HfZrO4 (space group I41md, No. 109) | r2SCAN | valence-band Fröhlich constant: 3.44 | hole polaron stabilization energy: 298 meV | polaronic hole mass: 4.2 m₀ | mean longitudinal optical phonon energy: 83 meV
Na2S2O3 (space group P21/c) | r2SCAN | valence-band Fröhlich constant: 15.5 | mean longitudinal optical phonon energy: 39 meV